| Crystal | Symmetry | Functional | Result |
|---|---|---|---|
| YCuO3 | P63/mmc | r2SCAN+rVV10 | cell volume V (Z = 2) 121.1 Å³ |
| Cd2Zn2SSe3 | Pm | SevenNet-l3i5 (machine-learned potential) | cell volume V 207.0 Å³; number of atoms in the cell 8 |
| BaSnO2 | Pmmn | PBEsol | cell volume V 189.2 Å³; number of formula units Z 2; volume per atom 23.65 Å³ |
| In2Se | Cmcm | r2SCAN+SOC | cell volume V 320.9 Å³; number of atoms in the cell 12 |
| Sr3GdB3N6 | R-3m | r2SCAN | cell volume V (hexagonal axes) 643.1 Å³; number of formula units Z 3 |
| CsHf12In3Bi3 | Amm2, No. 38 | r2SCAN+rVV10 | cell volume V 964.8 Å³; number of atoms in the cell 38 |
| Sn | C2/m | PBEsol | cell volume V (16 atoms) 581.3 Å³; volume per atom 36.33 Å³ |
| PbTc2O6 | R-3m, No. 166 | r2SCAN | cell volume V (hexagonal axes, 81 atoms) 1030 Å³; volume per atom 12.72 Å³ |